First-principles data

1. Cs2P3(001) [Fmmm] with a ThIr5(11-21) [P6/mmm] overlayer: r2SCAN+rVV10 shortest distance across 2.25 Å, interface dipole 3.75 eV
2. Bi2Te3(0001) [R-3m] with a NbGa3(001) [I4/mmm] overlayer: r2SCAN+rVV10 shortest distance across 2.88 Å
3. GaPO4(10-10) [P3121] with a Ta2N(10-10) [P-31m] overlayer: r2SCAN+rVV10 shortest distance across 2.15 Å
4. CaO(100) [Fm-3m] with a TaNi2(001) [I4/mmm] overlayer: r2SCAN+rVV10 shortest distance across 2.03 Å, interface dipole 3.61 eV
5. SrTiO3(100) [Pm-3m] with a Cu3NbS4(100) [P-43m] overlayer: r2SCAN+rVV10 shortest distance across 1.82 Å
6. SrZn2P2(0001) [P-3m1] with a Ni2Si(101) [Pnma] overlayer: r2SCAN+rVV10 shortest distance across 2.25 Å, interface dipole 0.739 eV
7. Fm-3m Au(111) on P6322 BaAl2O4(0001): r2SCAN+rVV10 shortest distance across 2.50 Å, interface dipole 0.79 eV
8. Fm-3m Al(111) on Pnma BiF3(100): r2SCAN+rVV10 shortest distance across 1.72 Å, interface dipole -0.857 eV
9. Cm B4C(010) on Pnma SrCaGe(101): r2SCAN+rVV10 shortest distance across 1.96 Å
10. P3121 GeO2(10-11) on P42/mnm TiO2(100): r2SCAN+rVV10 shortest distance across 1.77 Å
11. Pnma Cr3C2(001) on C2/c Li3TaO4(001): r2SCAN+rVV10 shortest distance across 2.02 Å, interface dipole 1.89 eV
12. LiCl(100) [Fm-3m] with an YZn(100) [Pm-3m] overlayer, fit 2: r2SCAN+rVV10 shortest distance across 2.77 Å, interface dipole 0.755 eV
13. InOF(101) [Fddd] with a V3B2(110) [P4/mbm] overlayer: r2SCAN+rVV10 shortest distance across 1.89 Å, interface dipole 0.114 eV
14. CrN(100) [Fm-3m] with a TiN(100) [Fm-3m] overlayer: r2SCAN+rVV10 shortest distance across 2.10 Å, interface dipole -0.642 eV
15. Mg3BN3(10-12) [P63/mmc] with a GeS(100) [Pnma] overlayer: r2SCAN+rVV10 shortest distance across 1.90 Å
16. Sb2Se3(100) [Pnma] with a Ta3B2(100) [P4/mbm] overlayer: r2SCAN+rVV10 shortest distance across 2.12 Å, interface dipole -1.53 eV